Calculated properties

Compound & Space group & System & Method & Remark & Sommerfeld coefficient γ [mJ/(mol K²)] \\
\hline
Co2HfSi2 & I4/mmm & -0.75% biaxial strain in the (100) plane & PBEsol+DMFT & - & 7.865 \\
NbWMoSe6 & Cm, no. 8 & - & PBEsol+DMFT & - & 10.557 \\
Co7Al & Fm-3m, no. 225 & -1.5% [001] uniaxial strain & PBEsol+DMFT & - & 82.48 \\
NbRuCoTi & F-43m, no. 216 & - & PBEsol+DMFT & not the ground state & 32.756 \\
MoMnFeZn & F-43m, no. 216 & (001)-plane biaxial strain: -4.5%, cell clamped out of plane & PBEsol+DMFT & - & 22.720 \\
HfTa2NbC4 & Pmmm, no. 47 & - & PBEsol+DMFT & - & 6.584 \\
Nb3Mo3Al2 & R32 & on the lattice of W3Mo3Al2 & PBEsol+DMFT & - & 18.712 \\
BaRhIrSn2 & P4/nmm, no. 129 & - & PBEsol+DMFT & - & 11.610 \\
PdPtGe & P4/nmm, no. 129 & - & PBEsol+DMFT & - & 1.029 \\
WVS3Se & P3m1 & - & PBEsol+DMFT & - & 12.498 \\
B2 TiAl & Pm-3m & - & PBEsol+DMFT & - & 7.362 \\
A15 Mo3Sn & Pm-3n & +1.6% biaxial strain in the (110) plane & PBEsol+DMFT & - & 6.656 \\